Calculated properties

trigonal CaI<sub>2</sub>(0001)/rhombohedral InSe(0001) interface
functional: r2SCAN+rVV10 with HSE06 band edges
barrier height for holes going from the film to the substrate: -1.35 eV
barrier height for electrons going from the substrate to the film: 1.80 eV

M'-type GdTaO<sub>4</sub>(001)/hexagonal WSe<sub>2</sub>(0001) interface
functional: r2SCAN+rVV10 with HSE06 band edges
remark: 4f levels left out
barrier height for holes going from the film to the substrate: -3.19 eV
barrier height for electrons going from the substrate to the film: 0.999 eV